CrIn2LiBr6 [#14] by r2SCAN+U+rVV10 -> magnetization 0.13 T
Ir2FeNb [#123] by PBEsol+DMFT -> largest lasting magnetic moment of any d shell in the paramagnetic regime 1.257 μB, largest instantaneous d-shell magnetic moment 2.132 μB
In5FeLa [#123] by DFT (r2SCAN) -> mean atoms-in-molecules (AIM) basin volume for La 23.2 Å³, mean atoms-in-molecules (AIM) basin volume for Fe 16.1 Å³, mean atoms-in-molecules (AIM) basin volume for In 26.3 Å³
H2HgF4 [#12] by rVV10 (remark: doubtful: two programs disagree under rVV10) -> CBM effective mass 0.63 m0
TiBaO3 [#194] by DFT (r2SCAN) -> elastic stiffness C11 234 GPa, elastic stiffness C12 81.0 GPa, elastic stiffness C13 65.9 GPa, elastic stiffness C33 313 GPa, elastic stiffness C44 53.8 GPa
crystalline Mo3NbN4/a-ZrO2 stack, with 7 interfacial O atoms per nm² by r2SCAN with HSE06 band edges (remark: a learned potential made the glass; doubtful) -> p-type barrier height 2.967 eV
HfTe [#129] by r2SCAN+rVV10 -> optical reflectivity R at 450 nm 41 %, optical reflectivity R at 550 nm 44 %, optical reflectivity R at 633 nm 40 %, optical reflectivity R at 650 nm 39 %
ilmenite-type SnTiO3, In(Sn) center by r2SCAN+rVV10 with HSE06 band edges (remark: further charges may be stable) -> N_unpaired (q = 0) 1, N_unpaired (q = -1) 0.00
CsVOBrCl3 [P1], +1% biaxial strain in the (100) plane by DFT (r2SCAN) (remark: doubtful) -> static εr 6.2
Ga2Ni [#123] by WC -> electronic density of states near the Fermi level (within about 0.2 eV) 0.485 states/eV per atom, Fermi-surface average of vF 6.698 10⁵ m/s
NaBa2Ag2 [P4/mbm] by DFT (r2SCAN) -> bare Drude plasma energy 2.67 eV, unscreened plasma energy (minimum over polarisation directions) 2.61 eV, Q_LSP (−ε′/ε″) at 633 nm 0.75, solar absorptance at zero transmittance 41 %
GaAg2Sc [#194] by DFT (r2SCAN) (remark: metallic, and in good metals electrons carry most of the heat) -> B/G 2.54, longitudinal sound velocity vL 4.49 km s⁻¹, transverse elastic wave velocity vt 2.28 km s⁻¹, Debye velocity 2.56 km s⁻¹, Debye temperature θD 288 K, amorphous limit of the lattice thermal conductivity 0.72 W/(m K)
Bi2TeO6 [#14], V(Bi) center, host decomposition products as atomic reservoirs by r2SCAN with HSE06 band edges -> formation energy for EF in the middle of the band gap 0.98 eV
InSrF5 [#15] by DFT (r2SCAN) -> magnitude of e²qQ/h at the In site 94.0 MHz, highest NQR transition frequency for In 15.0 MHz
Mg2WMoO6 [P21/c] by r2SCAN+U -> G 87.0 GPa, Young's modulus E 227 GPa, ν 0.30, density 6.52 g/cc, K 191 GPa, universal anisotropy 0.24
Rb4Se3S [#156] by hybrid DFT (HSE06) -> minimum optical phonon frequency ω_min at the Γ point (imaginary modes negative) 35.28 1/cm